Calculated properties

r2SCAN meta-GGA gives Na3BeAlSi2O8 [P21212] a Fröhlich coupling constant α for electrons of 2.56, a polaron binding energy E$_{pol}$ (electron) of 183 meV, an electron polaron effective mass of 0.83 m_0 and a mean energy of the longitudinal polar phonons of 69 meV. r²SCAN+rVV10 and r²SCAN gives Ag2MgSiTe4 [I-42m, no. 121] a Fröhlich coupling constant α for electrons of 0.204, a polaron binding energy E$_{pol}$ (electron) of 5.9 meV, an electron polaron effective mass of 0.16 m_0, a Fröhlich coupling constant α for holes of 0.374, a hole polaron binding energy of 11 meV and a hole effective mass including the polaron correction of 0.59 m_0. r2SCAN meta-GGA predicts that SrSi(PO4)2 [C2/m] has a Fröhlich coupling constant α for electrons of 3.02, a polaron binding energy E$_{pol}$ (electron) of 191 meV, an electron polaron effective mass of 0.96 m_0 and a mean energy of the longitudinal polar phonons of 61 meV. r2SCAN meta-GGA gives Cu$_2$MgSiSe$_3$S [Cm] a Fröhlich coupling constant α for electrons of 0.294, a polaron binding energy E$_{pol}$ (electron) of 11 meV, an electron polaron effective mass of 0.20 m_0, a Fröhlich coupling constant α for holes of 0.615, a hole polaron binding energy of 24 meV and a hole effective mass including the polaron correction of 0.98 m_0. r2SCAN meta-GGA predicts that B1 ZnO has a Fröhlich coupling constant α for electrons of 1.12, a polaron binding energy E$_{pol}$ (electron) of 77 meV, an electron polaron effective mass of 0.27 m_0, a Fröhlich coupling constant α for holes of 2.69, a hole polaron binding energy of 188 meV and a hole effective mass including the polaron correction of 1.8 m_0. r2SCAN meta-GGA gives Rh$_2$(SO$_4$)$_3$ [R$\bar{3}$] a Fröhlich coupling constant α for electrons of 3.04, a Fröhlich coupling constant α for holes of 4.77 and a mean energy of the longitudinal polar phonons of 81 meV. r2SCAN meta-GGA predicts that Zr$_2$Pt$_2$GaBi [I$\bar{4}$2d] has a Fröhlich coupling constant α for electrons of 0.252, a polaron binding energy E$_{pol}$ (electron) of 5.7 meV, an electron polaron effective mass of 0.89 m_0, a Fröhlich coupling constant α for holes of 0.291 and a hole polaron binding energy of 6.6 meV. r2SCAN meta-GGA predicts that Bi4V2O11 [Cm] has a Fröhlich coupling constant α for electrons of 3.61, a polaron binding energy E$_{pol}$ (electron) of 183 meV, an electron polaron effective mass of 4.0 m_0, a Fröhlich coupling constant α for holes of 4.61, a hole polaron binding energy of 240 meV and a mean energy of the longitudinal polar phonons of 48 meV. r2SCAN meta-GGA gives T-YNbO$_4$ a Fröhlich coupling constant α for electrons of 5.53 and a mean energy of the longitudinal polar phonons of 67 meV. r2SCAN meta-GGA predicts that Cu2CdSiTeS3 [Cm] has a Fröhlich coupling constant α for electrons of 0.362, a polaron binding energy E$_{pol}$ (electron) of 10 meV, an electron polaron effective mass of 0.21 m_0, a Fröhlich coupling constant α for holes of 0.801, a hole polaron binding energy of 23 meV and a hole effective mass including the polaron correction of 0.98 m_0. r2SCAN meta-GGA gives La2BiO5 [C2] a Fröhlich coupling constant α for electrons of 2.72, a polaron binding energy E$_{pol}$ (electron) of 156 meV, an electron polaron effective mass of 2.0 m_0, a Fröhlich coupling constant α for holes of 6.04 and a mean energy of the longitudinal polar phonons of 55 meV. r2SCAN meta-GGA gives AgZnInF6 [P-31c] a Fröhlich coupling constant α for electrons of 3.72, a polaron binding energy E$_{pol}$ (electron) of 143 meV, an electron polaron effective mass of 1.1 m_0, a Fröhlich coupling constant α for holes of 12.3 and a mean energy of the longitudinal polar phonons of 36 meV. r2SCAN meta-GGA predicts that Zr$_2$FePdSb$_2$ [I$\bar{4}$2d] has a Fröhlich coupling constant α for electrons of 0.410, a polaron binding energy E$_{pol}$ (electron) of 13 meV and an electron polaron effective mass of 1.0 m_0. r2SCAN meta-GGA predicts that CaBi$_2$SnO$_6$ [R3] has a Fröhlich coupling constant α for electrons of 2.79, a polaron binding energy E$_{pol}$ (electron) of 154 meV, an electron polaron effective mass of 1.8 m_0, a Fröhlich coupling constant α for holes of 9.28 and a mean energy of the longitudinal polar phonons of 53 meV. r2SCAN meta-GGA gives Sc$_2$W$_3$O$_{12}$ [Pbcn] a Fröhlich coupling constant α for electrons of 3.69, a polaron binding energy E$_{pol}$ (electron) of 275 meV, a Fröhlich coupling constant α for holes of 6.95 and a mean energy of the longitudinal polar phonons of 71 meV. r2SCAN meta-GGA predicts that MgGa$_2$TeO$_6$ [C2/c] has a Fröhlich coupling constant α for electrons of 2.76, a polaron binding energy E$_{pol}$ (electron) of 194 meV and a mean energy of the longitudinal polar phonons of 68 meV.